DFT results

Calculations on V2Pd2N (R-3m) with r2SCAN yield a volume per atom of 12.1 A^3/atom.

Calculations on the lanthanum copper sulfide La3Cu2S6 (I4/mmm, tetragonal) with r2SCAN yield a La 5d orbital occupancy per atom of 1.7, a La 4f orbital occupancy per atom of 0.2, an occupied La 4f band centre relative to EF of -2.48 eV, a Cu 3d orbital occupancy per atom of 9.6, an occupied Cu 3d band centre relative to EF of -2.98 eV and a S 3p orbital occupancy per atom of 4.7.